| crystal | symmetry | method | result |
|---|---|---|---|
| lithium nickel titanium oxide (Li5Ni3Ti2O10) | P-1, triclinic | r²SCAN+U | distance between the nearest titanium and oxygen atoms 1.86 Å; distance between the nearest nickel and oxygen atoms 1.91 Å; distance between the nearest lithium and oxygen atoms 2.02 Å |
| AsFeP | P21/c, monoclinic | r2SCAN | distance between the nearest iron and phosphorus atoms 2.24 Å; distance between the nearest iron and arsenic atoms 2.34 Å |
| Pt-Cu-Ga compound Pt9CuGa2 | P4/mmm, tetragonal | r2SCAN | distance between the nearest platinum and copper atoms 2.74 Å; distance between the nearest platinum and gallium atoms 2.74 Å; NN Pt–Pt separation 2.74 Å |
| Rh-Ir compound RhIr7 | Fm-3m, cubic | r2SCAN | NN Ir–Ir separation 2.71 Å; distance between the nearest rhodium and iridium atoms 2.71 Å |
| C12H9CdCl2N3 | P-1 | r²SCAN+rVV10 | distance between the nearest nitrogen and hydrogen atoms 1.03 Å; distance between the nearest carbon and hydrogen atoms 1.08 Å; distance between the nearest carbon and nitrogen atoms 1.33 Å; distance between the nearest hydrogen and chlorine atoms 2.20 Å; distance between the nearest cadmium and nitrogen atoms 2.30 Å; distance between the nearest cadmium and chlorine atoms 2.49 Å |
| Sc-Ru-In compound Sc4Ru5In | P4/mmm, tetragonal | r2SCAN | distance between the nearest scandium and ruthenium atoms 2.75 Å; distance between the nearest ruthenium and indium atoms 2.77 Å |
| Ca5Cu2Sn5 | Immm | r2SCAN | distance between the nearest copper and tin atoms 2.68 Å; distance between the nearest calcium and tin atoms 3.04 Å; NN Sn–Sn separation 3.08 Å; distance between the nearest calcium and copper atoms 3.13 Å |
| Ti-Pd-Zn compound Ti2Pd4Zn3 | C2/m, monoclinic | r2SCAN | NN Zn–Zn separation 2.58 Å; distance between the nearest palladium and zinc atoms 2.66 Å; distance between the nearest titanium and palladium atoms 2.66 Å |
| AsGeNaRh2 | I4mm, tetragonal | r2SCAN | distance between the nearest rhodium and arsenic atoms 2.42 Å; distance between the nearest rhodium and germanium atoms 2.43 Å; distance between the nearest sodium and arsenic atoms 3.18 Å |
| Ba2CuHgO5Tl | I4mm, tetragonal | r²SCAN+U | distance between the nearest copper and oxygen atoms 1.94 Å; distance between the nearest mercury and oxygen atoms 1.97 Å; distance between the nearest thallium and oxygen atoms 2.16 Å; distance between the nearest barium and oxygen atoms 2.70 Å |
| CFLa | C2/m, monoclinic | r2SCAN | NN C–C separation 1.33 Å; distance between the nearest lanthanum and carbon atoms 2.48 Å; distance between the nearest lanthanum and fluorine atoms 2.53 Å |
| La-Au-Sn compound LaAu3Sn | Cmcm, orthorhombic | r2SCAN | NN Au–Au separation 2.72 Å; distance between the nearest gold and tin atoms 2.77 Å; distance between the nearest lanthanum and gold atoms 3.24 Å |
| Fe6Zn2Ga | C2/m | r2SCAN | NN Fe–Fe separation 2.43 Å; distance between the nearest iron and gallium atoms 2.54 Å; distance between the nearest iron and zinc atoms 2.54 Å |
| yttrium scandium oxide (YScO3) | Imma, orthorhombic | r2SCAN | distance between the nearest scandium and oxygen atoms 2.06 Å; distance between the nearest yttrium and oxygen atoms 2.20 Å |
| Mg4Pd15Sb | P4/mmm | r2SCAN | distance between the nearest magnesium and palladium atoms 2.76 Å; NN Pd–Pd separation 2.77 Å; distance between the nearest palladium and antimony atoms 2.80 Å |
| calcium zinc phosphide (Ca2ZnP2) | P63/mmc, hexagonal | r2SCAN | distance between the nearest zinc and phosphorus atoms 2.38 Å; distance between the nearest calcium and phosphorus atoms 2.79 Å |
| cesium silver cadmium bromide (CsAgCdBr4) | P21/m, monoclinic | r²SCAN+rVV10 | distance between the nearest cadmium and bromine atoms 2.56 Å; distance between the nearest silver and bromine atoms 2.68 Å; distance between the nearest cesium and bromine atoms 3.52 Å |
| La-Co-Pd compound La6CoPd2 | P21/c, monoclinic | r2SCAN | distance between the nearest lanthanum and cobalt atoms 2.62 Å; distance between the nearest lanthanum and palladium atoms 2.97 Å |
| MgPd6Cu5 | Cmmm | r2SCAN | distance between the nearest palladium and copper atoms 2.56 Å; distance between the nearest magnesium and palladium atoms 2.62 Å |
| Ag6In2Al | C2/c | r2SCAN | distance between the nearest silver and aluminum atoms 2.74 Å; distance between the nearest silver and indium atoms 2.89 Å |
| Ni2Rh3Pt | C2/m | r2SCAN | distance between the nearest nickel and platinum atoms 2.55 Å; distance between the nearest nickel and rhodium atoms 2.58 Å; NN Rh–Rh separation 2.62 Å |
| technetium nitride (Tc2N) | P63/mmc, hexagonal | r2SCAN | distance between the nearest technetium and nitrogen atoms 2.14 Å |
| C3Ge3Mo2Nb4 | C2/c, monoclinic | r2SCAN | distance between the nearest molybdenum and carbon atoms 2.13 Å; distance between the nearest niobium and carbon atoms 2.19 Å; distance between the nearest molybdenum and germanium atoms 2.68 Å |
| palladium rhodium fluoride (PdRhF6) | P21/c, monoclinic | r2SCAN | distance between the nearest rhodium and fluorine atoms 1.95 Å; distance between the nearest palladium and fluorine atoms 2.00 Å |